AuSbSe (Pca2$_{1}$)
functional: r2SCAN+rVV10
volume of the unit cell: 312.4 Å³
number of formula units Z: 4

Cu$_{2}$GeSe$_{3}$ (copper germanium selenide) (Cc)
functional: SevenNet-l3i5 (machine-learned potential)
volume of the unit cell (24 atoms): 534.1 Å³

ZrHf$_{2}$N (Cmmm)
functional: LDA
volume of the unit cell: 133.8 Å³
number of atoms in the cell: 8

Zr8N8HI8 (Pmm2)
functional: r2SCAN+rVV10
volume of the unit cell: 590.5 Å³
number of atoms in the cell: 25
volume per atom: 23.62 Å³

YRb$_{3}$Cl$_{6}$ (R$\bar{3}$)
functional: PBEsol
volume of the unit cell (hexagonal axes): 1039 Å³
number of formula units Z: 3

CdZnSr$_{4}$ (Cmmm)
functional: PET-MAD-S 1.6 (machine-learned potential)
volume of the unit cell: 468.8 Å³
number of formula units Z: 2

SnScO$_{2}$ (R$\bar{3}$m)
functional: r²SCAN
volume of the unit cell (hexagonal axes, 12 atoms): 178.4 Å³

BiNiLa$_{2}$ (Pnma)
functional: r2SCAN+rVV10
volume of the unit cell (16 atoms): 459.8 Å³
volume per atom: 28.74 Å³

Pb$_{2}$SnCd$_{3}$As$_{3}$Sb$_{3}$ (Cm)
functional: LDA
volume of the unit cell (24 atoms): 749.4 Å³

ZrHgCu$_{2}$Se$_{2}$Te$_{2}$ (Fmm2)
functional: MS0
volume of the unit cell: 857.6 Å³
number of formula units Z: 4

ZrNbS$_{3}$Te (P3m1)
functional: rVV10
volume of the unit cell: 140.5 Å³
number of atoms in the cell: 6

HeAl$_{8}$ (Fm$\bar{3}$m)
functional: r²SCAN
volume of the unit cell: 560.2 Å³
number of formula units Z: 4

Ga$_{3}$In$_{2}$AlP$_{6}$ (Cm)
functional: PBEsol
volume of the unit cell (Z = 2): 527.7 Å³
volume per atom: 21.99 Å³

Sn$_{3}$Ti$_{5}$Se (P6$_{3}$/mcm)
functional: r²SCAN
volume of the unit cell (18 atoms): 331.0 Å³

Cu$_{2}$V$_{2}$O$_{7}$ (copper divanadate) (C2/m)
functional: r²SCAN
volume of the unit cell (22 atoms): 291.1 Å³

HfAl$_{2}$SrO$_{6}$ (P$\bar{6}$m2)
functional: PBEsol
volume of the unit cell: 130.3 Å³
number of atoms in the cell: 10
volume per atom: 13.03 Å³